Calculated properties

| Compound | Space group | System | expt. | Theory | Remark | Calculated E_gap [eV] |
|---|---|---|---|---|---|---|
| orthorhombic Mn2SnSb | Pnma, orthorhombic | - | - | r2SCAN | - | 0.0 |
| tetragonal CoPd2 | I4/mmm, tetragonal | - | - | r2SCAN | - | 0.0 |
| monoclinic MnTiVO4 | Cm, monoclinic | - | - | HSE06 | not the ground state | 0.0 |
| CaTiO3 | R-3c | - | CaTiO3 (Pnma): band gap = 3.6 eV (approximate) | HSE06 | - | 3.9 |
| triclinic AuSb2H4F16 | P-1, triclinic | - | - | r²SCAN+rVV10 | - | 1.6 |
| orthorhombic GeTaO4 | P212121, orthorhombic | - | - | r2SCAN | - | 3.4 |
| hexagonal TlTaSi3O9 | P-6c2, hexagonal | - | - | r2SCAN | - | 4.8 |
| B4PAsSb2 | R3m | - | - | HSE06 | - | 1.1 |
| monoclinic Cr2ZrTiN4 | C2/m, monoclinic | two-up, one-down spin sequence | - | r²SCAN-L | - | 0.0 |
| orthorhombic Ag8GeS6 | Pna21, orthorhombic | structure from r2SCAN relaxation | band gap = 1.39 eV (single crystal, photocurrent quantum yield spectra) | G0W0 from r²SCAN | - | 1.5 |
| Hg4ZnSTe4 | Cm | - | - | r2SCAN | - | 0.0 |
| orthorhombic Ca2SnSe3 | Immm, orthorhombic | - | - | r²SCAN+rVV10 | - | 1.4 |
| K2MnSnTe4 | I-42m | - | - | r²SCAN+rVV10 | - | 1.0 |
| cubic KF | Fm-3m, cubic | - | band gap = 10.9 eV (rocksalt, 80 K, direct, Γ15(3/2)-Γ1 interband threshold, optical absorption) | r2SCAN | - | 6.9 |
| tetragonal MgFeTiO4 | P41, tetragonal | - | - | HSE06 | - | 2.4 |
| monoclinic GaAl2Sb3 | Cc, monoclinic | - | - | HSE06 | - | 1.6 |
| monoclinic Pb2SnZnSe4 | Pm, monoclinic | - | - | r2SCAN | - | 0.6 |
| wurtzite BeO | P63mc | -1% uniaxial strain along [1-100] | unstrained BeO (P63mc): band gap = 10.59 eV (ground-state structure, not zinc-blende; at Γ) | HSE06 | - | 9.6 |
| tetragonal RbAuC2 | P42/mmc, tetragonal | - | - | MS2 | - | 2.2 |
| monoclinic Hf2Nb3Te4 | Cm, monoclinic | - | - | HSE06 | - | 0.0 |
| Sc3CrC4 | P63/mmc | - | - | r2SCAN | - | 0.0 |
| orthorhombic NaGaSiSe4 | Cmcm, orthorhombic | - | - | r²SCAN+rVV10 | - | 1.4 |
| (11-20)-oriented hexagonal PtNi2Cu3 surface | P-6m2, hexagonal | 5.2 Å slab | - | HISS | - | 0.0 |
| monoclinic CaCeY2N4 | P2/m, monoclinic | - | - | HSE06 | - | 1.3 |